Within r²SCAN, amorphous 44.2Ta₂O₅–45HfO₂–10.9Al₂O₃ (mol%) (remark: a learned potential made the glass) is found to have an ε_s of 16.144. Within r²SCAN, ErNiB₄ (#139) is found to have a rigidity modulus of 147 GPa, a Young's modulus E of 354 GPa, a Poisson's ratio σ of 0.21, a density of 7.59 g/cm3, a bulk modulus (K) of 201 GPa and a universal anisotropy factor A_U of 0.21.